Pb3K2Cl8 [C2/m]
functional: r2SCAN+rVV10
electron density of states mass: 0.71 m_e
effective density of conduction states at 300 K: 1.5e+19 per cm³
distance to the next conduction band: 0.79 eV
hole mass: 4.6 m_e
hole density of states mass: 6.3 m_e
effective density of valence states at 300 K: 3.9e+20 per cm³

TaScNi2O6 [R3]
functional: r2SCAN+U
electron density of states mass: 9.1 m_e
effective density of conduction states at 300 K: 6.9e+20 per cm³
distance to the next conduction band of its spin: 0.04 eV
distance to the conduction bottom of the other spin: 0.30 eV
hole mass: 3.7 m_e
hole density of states mass: 10 m_e

Li2HfTiIr2Sn2 [P-4m2]
functional: DFT-r2SCAN
electron density of states mass: 1.0 m_e
effective density of conduction states at 300 K: 2.6e+19 per cm³
distance to the next conduction band: 0.24 eV
hole mass: 0.76 m_e
hole density of states mass: 1.4 m_e
effective density of valence states at 300 K: 4e+19 per cm³

Na3PSe3S [R3c]
functional: DFT-r2SCAN
electron density of states mass: 0.60 m_e
effective density of conduction states at 300 K: 1.2e+19 per cm³
distance to the next conduction band: 0.95 eV
hole mass: 0.90 m_e
hole density of states mass: 0.98 m_e
effective density of valence states at 300 K: 2.4e+19 per cm³

CuPbRbCl6 [C2]
functional: r2SCAN+rVV10
electron density of states mass: 13 m_e
effective density of conduction states at 300 K: 1.1e+21 per cm³
distance to the next conduction band of its spin: 0.32 eV
hole mass: 8.9 m_e
hole density of states mass: 6.8 m_e
effective density of valence states at 300 K: 4.4e+20 per cm³

Ir2Na3O6 [R-3]
functional: DFT-r2SCAN
electron density of states mass: 5.1 m_e
effective density of conduction states at 300 K: 2.9e+20 per cm³
distance to the next conduction band of its spin: 0.00 eV
distance to the conduction bottom of the other spin: 0.12 eV
hole mass: 1.5 m_e
hole density of states mass: 2.5 m_e

TaRb2OCl5 [I4mm]
functional: r2SCAN+rVV10
electron density of states mass: 3.4 m_e
effective density of conduction states at 300 K: 1.6e+20 per cm³
distance to the next conduction band: 1.52 eV
hole mass: 2.4 m_e
hole density of states mass: 4.6 m_e
effective density of valence states at 300 K: 2.5e+20 per cm³

Cu2MoSe4 [P-42m]
functional: r2SCAN+rVV10
electron density of states mass: 1.7 m_e
effective density of conduction states at 300 K: 5.7e+19 per cm³
distance to the next conduction band: 0.36 eV
hole mass: 1.0 m_e
hole density of states mass: 2.2 m_e
effective density of valence states at 300 K: 8.1e+19 per cm³

InPa(BO3)2 [C2/c]
functional: DFT-r2SCAN
electron density of states mass: 45 m_e
effective density of conduction states at 300 K: 7.5e+21 per cm³
distance to the next conduction band: 0.00 eV
hole mass: 2.0 m_e
hole density of states mass: 2.1 m_e
effective density of valence states at 300 K: 7.4e+19 per cm³

Sc2SrTe4 [Cmcm]
functional: r2SCAN+rVV10
electron density of states mass: 0.63 m_e
effective density of conduction states at 300 K: 1.2e+19 per cm³
distance to the next conduction band: 0.11 eV
hole mass: 0.49 m_e
hole density of states mass: 0.51 m_e
effective density of valence states at 300 K: 9.1e+18 per cm³

FePdBr4 [I-4]
functional: r2SCAN+U+rVV10
electron density of states mass: 4.1 m_e
effective density of conduction states at 300 K: 2.1e+20 per cm³
distance to the next conduction band of its spin: 0.00 eV
hole mass: 4.3 m_e
hole density of states mass: 6.5 m_e
effective density of valence states at 300 K: 4.2e+20 per cm³

wolframite-type MoMnO4
functional: r2SCAN+U
electron density of states mass: 3.5 m_e
effective density of conduction states at 300 K: 1.7e+20 per cm³
distance to the next conduction band of its spin: 0.05 eV
hole mass: 4.6 m_e
hole density of states mass: 9.0 m_e
effective density of valence states at 300 K: 6.8e+20 per cm³

Ag6SbAsS6 [R3]
functional: DFT-r2SCAN
electron density of states mass: 0.95 m_e
effective density of conduction states at 300 K: 2.3e+19 per cm³
distance to the next conduction band: 0.52 eV
hole mass: 0.57 m_e
hole density of states mass: 0.60 m_e
effective density of valence states at 300 K: 1.2e+19 per cm³

Rb2YPuSe4 [P2/m]
functional: r2SCAN+rVV10
electron density of states mass: 7.8 m_e
effective density of conduction states at 300 K: 5.4e+20 per cm³
distance to the next conduction band of its spin: 0.15 eV
distance to the conduction bottom of the other spin: 0.79 eV
hole mass: 0.71 m_e
hole density of states mass: 0.68 m_e

CdK4Br6 [R-3c]
functional: r2SCAN+rVV10
electron density of states mass: 0.45 m_e
effective density of conduction states at 300 K: 7.5e+18 per cm³
distance to the next conduction band: 0.65 eV
hole mass: 4.5 m_e
hole density of states mass: 8.5 m_e
effective density of valence states at 300 K: 6.2e+20 per cm³

HfKCs2OF5 [I4mm]
functional: DFT-r2SCAN
electron density of states mass: 0.49 m_e
effective density of conduction states at 300 K: 8.5e+18 per cm³
distance to the next conduction band: 0.53 eV
hole mass: 4.6 m_e
hole density of states mass: 20 m_e
effective density of valence states at 300 K: 2.2e+21 per cm³

C2H12FFeN6O8S2 [C2/c]
functional: r2SCAN+rVV10
electron density of states mass: 18 m_e
effective density of conduction states at 300 K: 1.9e+21 per cm³
distance to the next conduction band of its spin: 0.06 eV
hole mass: 12 m_e
hole density of states mass: 13 m_e
effective density of valence states at 300 K: 1.1e+21 per cm³

ThGeS4 [I41/amd]
functional: r2SCAN+rVV10
electron density of states mass: 0.33 m_e
effective density of conduction states at 300 K: 4.8e+18 per cm³
distance to the next conduction band: 1.91 eV
hole mass: 1.2 m_e
hole density of states mass: 1.8 m_e
effective density of valence states at 300 K: 6.1e+19 per cm³

Sc2CuB4O10 [P21/c]
functional: DFT-r2SCAN
electron density of states mass: 26 m_e
effective density of conduction states at 300 K: 3.3e+21 per cm³
distance to the next conduction band of its spin: 2.21 eV
hole density of states mass: 23 m_e
effective density of valence states at 300 K: 2.8e+21 per cm³
distance to the next valence band of its spin: 0.32 eV

Mn2Li2Cl7 [C2/m]
functional: r2SCAN+U+rVV10
electron density of states mass: 1.2 m_e
effective density of conduction states at 300 K: 3.2e+19 per cm³
distance to the next conduction band of its spin: 0.02 eV
hole mass: 1.6 m_e
hole density of states mass: 2.7 m_e
effective density of valence states at 300 K: 1.1e+20 per cm³

Bi2Tl4S5 [Pnma]
functional: r2SCAN+rVV10
electron density of states mass: 0.44 m_e
effective density of conduction states at 300 K: 7.3e+18 per cm³
distance to the next conduction band: 0.00 eV
hole mass: 0.57 m_e
hole density of states mass: 0.80 m_e
effective density of valence states at 300 K: 1.8e+19 per cm³

CeSrRb2S4 [P2/m]
functional: r2SCAN+rVV10
electron density of states mass: 29 m_e
effective density of conduction states at 300 K: 4e+21 per cm³
distance to the next conduction band: 0.00 eV
hole mass: 1.3 m_e
hole density of states mass: 1.2 m_e
effective density of valence states at 300 K: 3.5e+19 per cm³

Tl2Cr2O7 [P-1]
functional: DFT-r2SCAN
electron density of states mass: 5.2 m_e
effective density of conduction states at 300 K: 3e+20 per cm³
distance to the next conduction band: 0.01 eV
hole mass: 2.4 m_e
hole density of states mass: 4.9 m_e
effective density of valence states at 300 K: 2.7e+20 per cm³

C9H11NOS [P-1]
functional: r2SCAN+rVV10
electron density of states mass: 8.9 m_e
effective density of conduction states at 300 K: 6.7e+20 per cm³
distance to the next conduction band: 0.07 eV
hole mass: 6.7 m_e
hole density of states mass: 5.0 m_e
effective density of valence states at 300 K: 2.8e+20 per cm³

Mg2Zr5O12 [P-1]
functional: DFT-r2SCAN
electron density of states mass: 5.5 m_e
effective density of conduction states at 300 K: 3.2e+20 per cm³
distance to the next conduction band: 0.03 eV
hole mass: 4.9 m_e
hole density of states mass: 8.3 m_e
effective density of valence states at 300 K: 6e+20 per cm³

MgSiAsP [I212121]
functional: DFT-r2SCAN
electron density of states mass: 0.35 m_e
effective density of conduction states at 300 K: 5.3e+18 per cm³
distance to the next conduction band: 1.04 eV
hole mass: 0.49 m_e
hole density of states mass: 0.48 m_e
effective density of valence states at 300 K: 8.3e+18 per cm³

CdAg2O4 [I41/amd]
functional: DFT-r2SCAN
electron density of states mass: 4.0 m_e
effective density of conduction states at 300 K: 2e+20 per cm³
distance to the next conduction band: 0.00 eV
hole mass: 2.7 m_e
hole density of states mass: 6.5 m_e
effective density of valence states at 300 K: 4.2e+20 per cm³

Rb6BrF5 [C2/m]
functional: r2SCAN+rVV10
electron density of states mass: 0.46 m_e
effective density of conduction states at 300 K: 7.8e+18 per cm³
distance to the next conduction band: 2.20 eV
hole mass: 7.7 m_e
hole density of states mass: 14 m_e
effective density of valence states at 300 K: 1.3e+21 per cm³

Pa2Ba3As2O5 [I4/mmm]
functional: DFT-r2SCAN
electron density of states mass: 13 m_e
effective density of conduction states at 300 K: 1.2e+21 per cm³
distance to the next conduction band: 0.00 eV
hole mass: 0.58 m_e
hole density of states mass: 1.7 m_e
effective density of valence states at 300 K: 5.6e+19 per cm³

orthorhombic LaInO3 [Pnma]
functional: DFT-r2SCAN
electron density of states mass: 0.48 m_e
effective density of conduction states at 300 K: 8.3e+18 per cm³
distance to the next conduction band: 1.67 eV
hole mass: 1.4 m_e
hole density of states mass: 1.8 m_e
effective density of valence states at 300 K: 5.8e+19 per cm³

C10H9NO [P21]
functional: r2SCAN+rVV10
electron density of states mass: 8.2 m_e
effective density of conduction states at 300 K: 5.9e+20 per cm³
distance to the next conduction band: 0.00 eV
hole mass: 9.6 m_e
hole density of states mass: 7.6 m_e
effective density of valence states at 300 K: 5.2e+20 per cm³

Zn2CdK2Te4 [C2/m]
functional: r2SCAN+rVV10
electron density of states mass: 2.1 m_e
effective density of conduction states at 300 K: 7.9e+19 per cm³
distance to the next conduction band: 0.87 eV
hole mass: 0.64 m_e
hole density of states mass: 1.9 m_e
effective density of valence states at 300 K: 6.5e+19 per cm³